Calculated properties

InAl5As3P3 (space group P3m1) (-1% biaxial strain in the (0001) plane) was studied in HSE06 (remark: without LO-TO splitting), where its maximum zone-center phonon frequency (no LO-TO splitting) equals 472 cm-1. Within r2SCAN, Pd5Al3 (space group Pbam) is found to have a 4d orbital population per Pd atom (occupied states) of 9.3, a DOS-weighted average of E − EF over occupied Pd 4d states of -3.72 eV, a 3p orbital population per Al atom (occupied states) of 2.1 and a DOS-weighted average of E − EF over occupied Al 3p states of -4.24 eV. Ga2GeAs2 (space group R3m, rhombohedral) was studied in r2SCAN, where its V/N equals 22.8 Å³/atom. Within r2SCAN, HfZrTa4 (space group F-43m) is found to have a volume-normalised absorption cross-section of a small spherical particle in water over 400–700 nm of 9.4 μm²/μm³ and a volume-normalised absorption cross-section of a small spherical particle in water over 700–1350 nm of 5.2 μm²/μm³.